Compound  Symmetry  Case  Functional  Remark  Result
C12H8N2O6U  Cc  -  r2SCAN+rVV10  -  shear modulus 7.6 GPa; Young's modulus 19.7 GPa; Poisson ratio 0.30; density 2.80 g/cm³; hydrostatic bulk modulus 14.8 GPa; universal anisotropy index 2.1
Ba₈SrMg₄H  I4/m, tetragonal  -  r²SCAN  -  quadrupole coupling size (Mg) 1.94 MHz; highest NQR line (Mg) 0.567 MHz; field gradient Vzz (H) -0.10 ×10²¹ V/m²; field gradient's asymmetry (H) 0.00; quadrupole coupling size (H) 0.0072 MHz; highest NQR line (H) 0.0054 MHz
LiSc₂OsO₆  P2₁/c, monoclinic  biaxially strained by +1% in the (001) plane  GGA-PBEsol  -  theoretical band gap 0.0 eV
PtMnSe₄  P2/m, monoclinic  -  GGA-PBEsol  not the ground state  largest spin moment on one atom 3.018 μB
LiCdBi  Cmcm, orthorhombic  -  rev-vdW-DF2  -  density of states within about 0.2 eV of the Fermi level 0.436 states/eV per atom
LiTl2MnCl5  Cmc21  -  r2SCAN+U+rVV10  -  nearest neighbours (Li–Cl) 2.28 Å; nearest neighbours (Mn–Cl) 2.48 Å; nearest neighbours (Tl–Cl) 3.05 Å
Sc4InAl  P-6m2  -  LDA  -  energy of formation -0.4 eV/atom
KNiAsO₄  R3̄, rhombohedral  -  r2SCAN+U  -  elastic constant (C11) 136 GPa; elastic constant (C12) 53.3 GPa; elastic constant (C13) 33.1 GPa; elastic constant (C33) 117 GPa; elastic constant (C44) 19.1 GPa; elastic constant (C14) 2.1 GPa
Ti₃Cu₄Ga₄  Immm, orthorhombic  -  r²SCAN  -  volume 14 Å³/atom
CoTeS₂  R3̄m, rhombohedral  P_S center, doped with 12.5% phosphorus  r2SCAN+rVV10  -  density of states within about 0.4 eV of the Fermi level 0.367 states/eV per atom
C₇H₉ClN₄O₄S  P1̄, triclinic  -  r2SCAN+rVV10  -  bulk over shear modulus 2.98; longitudinal sound speed 3.80 km/s; transverse sound speed 1.83 km/s; mean sound speed 2.06 km/s; Debye temperature 284 K; minimum lattice thermal conductivity 0.89 W/(m K)
monolayer α-In2Se3 (tetrahedral In down) on W(110)  -  -  r2SCAN+rVV10 with HSE06 band edges  the sheet didn't stay whole; this method failed a lab check: a barrier's change between two contacts, against spectra  electron barrier 0.502 eV; hole barrier 1.036 eV
GaAlTe₂  P6̄m2, hexagonal  calculated at 300 K  r2SCAN+rVV10  -  lattice thermal conductivity within one 100 nm grain (a) 9.2 W/(m K); lattice thermal conductivity within one 100 nm grain (b) 9.2 W/(m K); lattice thermal conductivity within one 100 nm grain (c) 0.39 W/(m K)
RbGeCl₃ (rubidium germanium chloride)  P2₁/m, monoclinic  -  r2SCAN+rVV10  -  band centre from the valence band top (filled shells, Cl 3p) -2.13 eV
Rb₇GdFe₆O₂(PO₄)₈  P1̄, triclinic  -  r2SCAN+U and HSE06  -  static permittivity 12
CaWO₄ (calcium tungstate)  I4₁/a, tetragonal  biaxially strained by +3% in the (100) plane  GGA-PBEsol  doubtful  hole mass (harmonic mean over directions) 2.031 m_e
film of hexagonal LiPd(101̄0) on fcc Au(100)  -  -  r2SCAN+rVV10  -  shortest distance across 2.61 Å
α-zirconium diantimonide  -  (1 1 0)-oriented surface, top layer Sb, then 2 Sb and, on the other side, top layer Sb, then Sb and Zr  r²SCAN  -  mean surface energy 0.90 J/m²; mean tensile surface stress averaged over directions 0.5 N/m
rock-salt SrO  Fm-3m  (100) surface  r²SCAN  -  surface ionization energy 3.8 eV
SrAgAsO₄  Cmcm, orthorhombic  -  r²SCAN  has imaginary modes  most imaginary phonon frequency -25 cm-1; highest phonon frequency 872 cm-1; highest longitudinal phonon frequency at gamma 872 cm-1
Cd₄TeS₃  P4̄m2, tetragonal  -  r²SCAN  -  theoretical least direct gap 0.96 eV
Hf₂S (dihafnium sulfide)  P6₃/mmc, hexagonal  -  r²SCAN  -  permittivity at 633 nm (ε1) 6.7; permittivity at 633 nm (ε2) 22
Sr₂In₃Al  P3m1, trigonal  -  r²SCAN  metallic, and in good metals electrons carry most of the heat  bulk over shear modulus 1.23; longitudinal sound speed 4.03 km/s; transverse sound speed 2.51 km/s; mean sound speed 2.77 km/s; Debye temperature 269 K; minimum lattice thermal conductivity 0.54 W/(m K)
CuAgAu  C2/m  -  r²SCAN  -  field gradient Vzz (Cu) 0.75 ×10²¹ V/m²; field gradient's asymmetry (Cu) 0.48; quadrupole coupling size (Cu) 3.99 MHz; highest NQR line (Cu) 2.07 MHz; field gradient Vzz (Ag) 1.57 ×10²¹ V/m²; field gradient's asymmetry (Ag) 0.48
Sr₂Au₂PAs  P6̄m2, hexagonal  +1.2% [112̄0] uniaxial strain  MACE-MPA-0 (machine-learned potential)  -  volume 24 Å³/atom
cubic indium phosphide  F4̄3m, cubic  V_P-S_P  r²SCAN  -  metastable transition level above valence band (+2/+1) 0.67 eV
Sr₂Ca₆Au  Fm3̄m, cubic  -  r²SCAN  -  interband ε2 (3 eV) 2.3; interband ε2 (5 eV) 2.6
K₃PS₄ (potassium tetrathiophosphate)  Pnma, orthorhombic  -  r2SCAN+rVV10  -  bulk modulus 22 GPa
Zn₄Ga₂Al₃  P3m1, trigonal  -  r²SCAN  -  states at the Fermi level 0.36 per eV per atom
In₂Se₂S  I4₁md, tetragonal  F_Se center, at the chemical potential limit most favorable to the defect  r2SCAN+rVV10 with HSE06 band edges  further charges may be stable  formation energy with Fermi level at valence band top (charge +1) -0.23 eV; formation energy with Fermi level at valence band top (charge -1) 2.59 eV
La₂ScAlO₆  P2₁/c, monoclinic  Sc_La center  r2SCAN with HSE06 band edges  -  unpaired electrons (charge +2) 0.00; unpaired electrons (charge 0) 0.00; unpaired electrons (charge -1) 1
CP₂OSe₂  P2₁2₁2₁, orthorhombic  -  r2SCAN+D3(BJ)  -  median energy of the optical transitions 3.614 eV